Mg14CoFeO16 (magnesium cobalt iron oxide) in #123 by r2SCAN+U -> magnetic moment 0.00 μB per atom
AgGaTe2(101)/Si(110) interface by r2SCAN+rVV10 -> work of separation 1.32 J/m², shortest distance across 2.40 Å, interface dipole -0.313 eV
intermetallic La4Au3Li in #25, constrained to the La4Au3Zn lattice by HSE06 -> density of states within about 0.2 eV of the Fermi level 0.691 states/eV per atom
Pb2HfSe4 in Pbam, temperature: 900, bands: hse06, carriers: electrons, doping: 19 by AMSET without the carriers' screening of phonons (r2SCAN's bands fitted to HSE06's, with spin-orbit coupling) -> Seebeck coefficient with 10¹⁹ electrons per cm³ at 900 K by AMSET -522 μV/K, peak power factor with electrons at 900 K by AMSET 8.0 μW/(cm K²), peak power factor with electrons at 900 K by AMSET along the best axis 16.6 μW/(cm K²), ratio of the best axis's peak power factor with electrons at 900 K by AMSET to the worst axis's at that doping 4.5, peak figure of merit with electrons at 900 K for an assumed lattice 0.56
NaAgMnTe2 (sodium silver manganese telluride) in #8 by r²SCAN -> computed band gap 1.23 eV
intermetallic BaCu2Ga3 in #63 by r²SCAN -> formation energy -0.37 eV per atom
Ca2Bi2Se5 in P-3m1, As substituting for Se (next to 3 Bi), 5% As by HSE06+D3(BJ) (remark: doubtful) -> computed widest gap near the Fermi level 0.863 eV, net spin moment of the cell 0.500 μB, largest spin moment on one atom 0.105 μB
Ag2F3 (silver fluoride) in #167 by r²SCAN -> nearest neighbours (Ag–F) 2.28 Å
intermetallic Ta3W3Mo in #8, Re_W (site 1 of 3), 1/12 substitution by PET-MAD-S 1.6 (machine-learned potential) -> substitution energy -0.17 eV
Hg2KBSe2S2 in #31 by HSE06 -> formation energy -0.47 eV per atom
Na5IrO6 (sodium iridium oxide) in #12 by HSE06 -> computed band gap 0.76 eV
Zr5ZnSn3 in P63/mcm by r²SCAN -> interband ε2 (3 eV) 14, interband ε2 (5 eV) 11